First-principles data

1. LaY3Rh4 [R-3m]: r²SCAN lightness (L*) 71, redness (a*) 7, CIE b* 4, chroma in the CIE L*a*b* colour space 8
2. LaRb3F6 [No. 12]: r²SCAN ΔE_f -3.5 eV per atom
3. C5H5NIBr [No. 2]: r2SCAN+rVV10 occupation n_5p per I atom 5.7, band center ε_5p − E_VBM of occupied I states -0.34 eV, occupation n_4p per Br atom 5.0, band center ε_4p − E_VBM of occupied Br states -3.01 eV
4. Na3Ba2NpO6 [C2/m]: r2SCAN+U magnetization 0.11 T
5. TaNbC [P3m1]: r²SCAN occupation n_5d per Ta atom 3.8, DOS-weighted average of E − E_F over occupied Ta 5d states -2.99 eV, occupation n_4d per Nb atom 4.0, DOS-weighted average of E − E_F over occupied Nb 4d states -2.82 eV, occupation n_2p per C atom 3.2, DOS-weighted average of E − E_F over occupied C 2p states -4.68 eV
6. CdI2-type VI2: rVV10 net magnetization 1.0 μB per atom
7. Ca8PtZn2 [C2/m]: r²SCAN R(450 nm) 53 %, R(550 nm) 59 %, R(633 nm) 62 %, R(650 nm) 63 %
8. FeCs3Br5 [No. 140]: r2SCAN+U+rVV10 shear elastic modulus 8.2 GPa, Young's modulus 20.6 GPa, Poisson ratio (ν) 0.26, density 4.14 g/cm³, bulk modulus under hydrostatic loading 14.0 GPa, universal anisotropy index A^U 0.68
9. CdSn4(PO4)6 [R-3]: r²SCAN calculated E_g^dir 3.94 eV, calculated band gap with SOC 3.94 eV
10. CdZn6Se7 [R3m], +1.5% biaxial strain in the (0001) plane: HSE lattice constant a 4.131 angstrom, lattice constant c 69.44 angstrom, density 5.133 g/cm³, avg. NN distance r_NN 2.481 angstrom, minimum first-shell distance around Se 2.463 angstrom, longest Se bond length in the first coordination shell 2.649 angstrom
11. Nb2Zr2C3 [No. 12], C 1s level, reference: graphite, in space group 194: r²SCAN core-level binding energy referenced to the Fermi level 282.18 eV, BE shift -2.22 eV, initial-state BE shift -0.96 eV, screening correction to the initial-state core-level shift -1.26 eV
12. MgVPt2 [P4/mmm]: r²SCAN lightness (L*) 82, redness (a*) -2, CIE b* 2, chroma in the CIE L*a*b* colour space 3